Computed values

NaOsH2Br8 [C2/m]; r²SCAN+rVV10; conduction-band effective mass: 2.80 mₑ